Crystal & Space group & Method & Theoretical band gap E$_{g}$ [eV] \\
\hline
Ba1 Ni1 O5 Yb2 & Immm & HSE06 & 3.6 \\
Au3 Ba2 Zn5 & Ibam & r2SCAN & 0.0 \\
CsTiSn2Cl8 & P-1 & HSE06 & 2.9 \\
CsCaAsO4 & P21/m & HSE06 & 5.8 \\